Calculated properties

Mg$_{7}$GeSe$_{2}$S$_{6}$ in Fm$\bar{3}$m, no. 225 / r²SCAN+rVV10 / shear elastic modulus: 52 GPa / Young modulus: 128 GPa
BaCu$_{2}$Sn in R$\bar{3}$m, no. 166 / r²SCAN / cell volume per atom: 24.9 A^3/atom
La$_{2}$CrO$_{2}$Se$_{2}$ in P$\bar{1}$, no. 2 / r²SCAN / K/μ: 2.13 / longitudinal wave velocity: 4.53 km/s / transverse elastic wave velocity v$_{t}$: 2.43 km/s / average speed of sound: 2.72 km/s / Θ$_{D}$: 297 K / κ$_{L}$,min: 0.71 W/(m·K)
amorphous Ta51Ba25Si17Zr7 oxide / r²SCAN+rVV10 (remark: a learned potential made the glass) / Cahill-Watson-Pohl minimum thermal conductivity at T = 300 K: 0.70 W/(m·K) / Cahill-Pohl minimum thermal conductivity at high temperature: 0.75 W/(m·K) / longitudinal sound velocity: 4.01 km/s / shear-wave velocity V$_{S}$: 2.08 km/s
Na$_{2}$W$_{2}$O$_{7}$ (disodium ditungstate) in Cmc2$_{1}$, no. 36, (010) face, top layer Na, then O, from the bulk band edges / r²SCAN / valence band maximum below the vacuum level: 6.68 eV
Ta$_{6}$CrRu(100) surface in I4/mmm, no. 139, 11.2 Å film / r²SCAN / WF: 4.65 eV
C$_{14}$H$_{15}$Br$_{2}$NO in P$\bar{1}$, no. 2 / r²SCAN+rVV10 / ΔH$_{f}$: -0.12 eV per atom
Sr$_{7}$Zr(BO$_{3}$)$_{6}$ in R$\bar{3}$, no. 148 / r²SCAN / frequency of the strongest IR mode: 1150 1/cm / I$_{IR}$ of the strongest band: 6712 km/mol / sum of IR intensities: 25392 km/mol / highest LO frequency of the IR-active modes: 1393 1/cm
KZnAs in P-6m2 / r²SCAN+rVV10 (remark: without LO-TO splitting) / highest phonon wavenumber at q = 0 (without LO–TO splitting): 248 1/cm
CrAu$_{5}$ in Cmmm, no. 65 / r²SCAN / total magnetic moment per atom: 0.00 μB per atom
NH4GdP4O12 in C2/c / r²SCAN / electric field gradient V$_{zz}$ at N: 0.42 ×10²¹ V/m² / asymmetry parameter η of the N EFG tensor: 0.65 / N quadrupolar coupling magnitude: 0.208 MHz / N NQR frequency ν$_{NQR}$ (highest line): 0.190 MHz / electric field gradient V$_{zz}$ at Gd: -4.73 ×10²¹ V/m² / asymmetry parameter η of the Gd EFG tensor: 0.96
CaRhSi4 in C2/m / r²SCAN / bare Drude plasma energy: 3.77 eV / smallest principal Drude plasma energy ħω_p: 2.93 eV / lowest plasmon energy: 17.05 eV / solar-weighted absorptance of an optically thick sample: 47 % / visible light transmission (VLT) through a 10 nm film: 23 % / hyperbolic spectral bandwidth Δ(ħω): 0.00 eV
BaSr$_{2}$Te$_{3}$ in P$\bar{3}$m1, no. 164, hole carriers / HSE06 + spin-orbit coupling / Seebeck coefficient at 600 K and a carrier concentration of 1e+18 cm⁻³: 552 μV K⁻¹ / Seebeck coefficient at 600 K and a carrier concentration of 1e+19 cm⁻³: 356 μV K⁻¹ / Seebeck coefficient at 600 K and a carrier concentration of 1e+20 cm⁻³: 172 μV K⁻¹
ScTe$_{4}$ in P4/mcc, no. 124 / r²SCAN+rVV10 / ω$_{p}$: 2.93 eV / r.m.s. Fermi speed: 5.30 ×10⁵ m/s / interconnect figure of merit ρλ: 33.1 ×10⁻¹⁶ Ω m² / minimum plasma frequency: 0.83 eV / highest plasma frequency ω$_{p}$ in any direction: 3.55 eV / ρ × λ (best axis): 23.1 ×10⁻¹⁶ Ω m²
hexagonal chromium disilicide / r²SCAN0 / computed band gap: 2.31 eV [measured: band gap 0.3 eV (approximate)]
Ba$_{3}$(BO$_{3}$)Br$_{3}$ in P$\bar{1}$, no. 2 / r²SCAN+rVV10 / shear elastic modulus: 13.0 GPa / Young modulus: 34.9 GPa / Poisson coefficient: 0.34 / D$_{calc}$: 4.86 g/cm3 / incompressibility K: 36.4 GPa / universal anisotropy factor A$_{U}$: 1.1
AgVP2Se6 in P1, (001) surface, ending in 3 Se over P, from the bulk band edges / r²SCAN+rVV10 / valence band maximum below the vacuum level: 5.48 eV
Zr$_{5}$Co$_{4}$Ru in P4/mmm, no. 123 / r²SCAN / volume-normalised absorption cross-section of a small spherical particle in water over 400–700 nm: 10 μm²/μm³ / volume-normalised absorption cross-section of a small spherical particle in water over 700–1350 nm: 6.7 μm²/μm³
CrMn2GeC in Cmcm, double counting: fixed, bands: r2scan, kelvin: 600 / r²SCAN+DMFT at 600 K with a fixed double counting, paramagnetic / DMFT spectral gap in the paramagnetic state: 0.0 eV / long-time local moment from DMFT: 1.76 Bohr magnetons / DMFT instantaneous local magnetic moment: 2.56 Bohr magnetons
SrIr3B2 in P6/mmm / OFR2 / ΔH$_{f}$: -0.53 eV per atom
TaNiPd6 in I4/mmm / r²SCAN / imaginary part of the dielectric constant due to interband transitions at 0.5 eV: 46 / imaginary part of the dielectric constant due to interband transitions at 0.75 eV: 52 / imaginary part of the dielectric constant due to interband transitions at 1 eV: 56 / imaginary part of the dielectric constant due to interband transitions at 1.25 eV: 57 / imaginary part of the dielectric constant due to interband transitions at 1.5 eV: 43 / imaginary part of the dielectric constant due to interband transitions at 2 eV: 34
Ti$_{6}$Os$_{7}$Al$_{16}$ in Fm$\bar{3}$m, no. 225 / r²SCAN / density of states at the Fermi level: 0.55 per eV per atom
Fm-3m Na2S(111) on Fm-3m Na2Te(111) / r²SCAN+rVV10 / ideal work of separation: 0.268 J/m2 / shortest interatomic distance across the interface: 2.85 angstrom / interface dipole: -0.766 eV
AlB2-type tantalum diboride(10$\bar{1}$1) surface in P6/mmm, no. 191 / RPBE / non-dissociative H$_{2}$O adsorption energy with the RPBE functional: -0.42 eV
Mn$_{2}$Ni$_{9}$Al in P4/mmm, no. 123 / r²SCAN / 3d-projected electron count per Mn site in the occupied bands: 5.7 / occupied Mn 3d band centre relative to E$_{F}$: -2.57 eV / 3d-projected electron count per Ni site in the occupied bands: 8.8 / occupied Ni 3d band centre relative to E$_{F}$: -2.12 eV / 3p-projected electron count per Al site in the occupied bands: 2.5 / occupied Al 3p band centre relative to E$_{F}$: -4.30 eV
Fd$\bar{3}$m LiZn(111) grown on P2$_{1}$/c BaO$_{2}$H$_{2}$(001) / r²SCAN+rVV10 (remark: this method failed a lab check: work of separation) / ideal work of separation: 0.95 J/m2
YSc$_{2}$GaN$_{4}$ in Cm, no. 8 / PBEsol / static relative permittivity: 48.0
InAs2O6 in P-31m / r²SCAN+rVV10 / plasma frequency along the a axis: 3.09 eV / intraband plasma frequency for b-axis polarisation: 3.09 eV / c-axis plasma frequency: 1.78 eV / intraband plasma frequency maximised over crystal directions: 3.09 eV
chalcopyrite magnesium silicon diphosphide in I$\bar{4}$2d, no. 122, Si$_{\mathrm{P}}$, in the growth that favours it most / r²SCAN with HSE06 band edges / midgap formation energy: 1.79 eV
C$_{2}$H$_{6}$N$_{2}$O in P2$_{1}$2$_{1}$2$_{1}$, no. 19 / r²SCAN+rVV10 / 2p-projected electron count per C site in the occupied bands: 2.4 / occupied C 2p band centre relative to the VBM: -5.13 eV / 1s-projected electron count per H site in the occupied bands: 0.6 / occupied H 1s band centre relative to the VBM: -5.79 eV / 2p-projected electron count per O site in the occupied bands: 4.8 / occupied O 2p band centre relative to the VBM: -2.65 eV
K$_{2}$MnHf$_{2}$Te$_{6}$ in C2/m, no. 12 / HSE06 / computed lowest direct bandgap: 1.14 eV / computed band gap including spin-orbit coupling: 0.82 eV
RbLiPaS3 in Cmcm / r²SCAN+rVV10 / energy above hull (E$_{hull}$): 0.0 meV atom⁻¹ / cohesive energy per atom: 4.87 eV per atom / D$_{calc}$: 4.52 g/cm3 / ΔH$_{f}$ (incl. SOC): -1.777 eV per atom